Compound & Space group & Theory & Result \\
\hline
Pt2PTe2 & P63/mmc, hexagonal & r²SCAN+rVV10 & dNN(Pt–P) 2.62 Å; dNN(Pt–Te) 2.64 Å \\
Sr2MgCu4Sn3 & P-4m2, tetragonal & DFT-r2SCAN & dNN(Cu–Sn) 2.59 Å; dNN(Mg–Cu) 2.66 Å; dNN(Sr–Cu) 3.40 Å \\
Ca6TiO8 & Fm-3m & DFT-r2SCAN & dNN(Ti–O) 2.01 Å; dNN(Ca–O) 2.35 Å \\
CdSbS2Br & C2/m & DFT-r2SCAN & dNN(Sb–S) 2.48 Å; dNN(Cd–S) 2.62 Å; dNN(Cd–Br) 2.75 Å \\